tetragonal Hf<sub>8</sub>Ni<sub>3</sub>Ge (space group P422, No. 89) was studied in PBEsol, where its mixing energy relative to Hf<sub>2</sub>Ge and Hf<sub>2</sub>Ni in the I4/mcm structure equals 35.53 meV per atom.